Formula  Symmetry  System  Functional  Remark  Result
Br2CuO2Sr2  I4/mmm  -  r2SCAN+rVV10  -  rms vibrational amplitude of strontium along a single axis at T = 0 K 0.040 Å; rms vibrational amplitude of copper along a single axis at T = 0 K 0.040 Å; rms vibrational amplitude of oxygen along a single axis at T = 0 K 0.059 Å; rms vibrational amplitude of bromine along a single axis at T = 0 K 0.046 Å
GaSb(110)/ZnSnAs2(110)  -  -  r2SCAN+rVV10 with HSE06 band edges  not checked against measurements  valence band discontinuity ΔEv (positive if higher in the film) 0.51 eV; conduction band discontinuity ΔEc (positive if higher in the film) 0.49 eV
carbon disulfide  P4_2/mnm  -  rVV10  -  calculated E_gap 2.59 eV
amorphous HfAl2O5  -  interstitial C, mean over sites  DFT-HSE06  this method missed its lab check; a learned potential made the glass  ε_vert(-3→-2) − E_VBM 1.78 eV; unrelaxed charge transition level, energy below E_CBM, -3 → -2 in the -3 geometry 3.95 eV; ε_vert(-3→-4) − E_VBM 5.31 eV; unrelaxed charge transition level, energy below E_CBM, -3 → -4 in the -3 geometry 0.42 eV; ε_vert(-4→-3) − E_VBM 2.27 eV; unrelaxed charge transition level, energy below E_CBM, -4 → -3 in the -4 geometry 3.46 eV
ferroelectric orthorhombic zirconia  -  In substitutional on Zr (InZr)  r2SCAN with HSE06 band edges  further charges may be stable  E_ZPL (electron capture, initial charge 0) 4.70 eV; lattice relaxation energy for electron capture by the 0 charge state 1.07 eV; average vibrational quantum for electron capture by a centre of charge 0 53 meV; lower limit of the Huang-Rhys parameter for electron capture at q = 0 20.2; classical barrier height Eb for radiationless electron capture at defect charge 0 3.08 eV; peak emission energy Eem for electron capture at charge 0 (if radiative) 3.63 eV
Si3Y  I4/mmm  at T = 300 K  DFT-r2SCAN  -  third-order force as a percentage of the second-order force for classical thermal displacements 21; percent 4-phonon contribution to τ⁻¹ of heat-carrying phonons 7; wave-like tunneling share of κL in percent 8
Au14PdPt  Amm2  -  DFT-r2SCAN  -  cell volume per atom 17.2 A^3/atom
chromium(II) sulfide  P6_3/mmc  -  vdW-DF2  not the ground state  net spin moment 1.73 μ_B/atom
Na2PaPd2S4  C2/m  -  DFT-r2SCAN  -  Fermi-level density of states g(EF) in the presence of SOC 0.15 per eV per atom
β-gallium oxide  -  -  DFT-r2SCAN  -  DOS effective mass md* of the conduction band 0.26 m_e; effective density of states in the conduction band at room temperature 3.4e+18 cm⁻³; energy separation to the next conduction band 3.26 eV; hole mass 3.5 m_e; density of states effective mass of holes 7.6 m_e; valence-band effective DOS at room temperature 5.2e+20 cm⁻³
Co2Hf2In  Immm  -  DFT-r2SCAN  -  plasma energy ħω_p 3.41 eV; rms Fermi velocity ⟨v_F²⟩^(1/2) 3.74 ×10⁵ m/s; interconnect figure of merit ρλ 17.7 ×10⁻¹⁶ Ω m²; minimum unscreened plasma frequency 2.72 eV; maximum plasma energy ħω_p 3.83 eV; figure of merit ρλ along the optimal transport axis 14.5 ×10⁻¹⁶ Ω m²
Tc(HF2)F4  P-1  -  r2SCAN+rVV10 shifted to the HSE06 gap  -  calculated excess of the optical onset over the energy gap 0.06 eV; photon energy at which the direct absorption coefficient reaches 10 μm⁻¹ 5.41 eV; direct absorption coefficient at 589 nm 0.00 per μm; limiting efficiency of a 0.5-micrometre-thick solar cell based on the direct absorption spectrum 7.2 %